Computed values

Boltzmann equation in the hybrid HSE06, with Zr's mass set to 47.9 run on La₂ZrO₅ (Pnma), temperature: 300, mass of: Zr, mass: 47.9 finished: average lattice thermal conductivity at room temperature from the Boltzmann transport equation (HSE06, mass of one element changed) = 4.53 W/mK, largest principal value of the HSE06 BTE lattice thermal conductivity tensor at room temperature after mass substitution on one element = 6.69 W/mK, lowest directional κL at room temperature from the HSE06 phonon Boltzmann transport equation with one element's mass modified = 3.39 W/mK, κph along the most conductive direction divided by κph along the least conductive at room temperature (Peierls–Boltzmann equation, HSE06, one element's mass artificially changed) = 1.97, isotopically pure κ_lat at room temperature (orientational average, phonon BTE, HSE06, mass substitution on one element) = 4.54 W/mK, average fractional linewidth Γ/ω at room temperature from the HSE06 phonon BTE with a fictitious mass for one atomic species = 2.59 %